{"compound": "melt-quenched amorphous Cu64La23Mg13 (at.%)", "method": "r2SCAN", "remark": "a learned potential made the glass", "Kubo-Greenwood resistivity at 300 K [μΩ cm]": 128}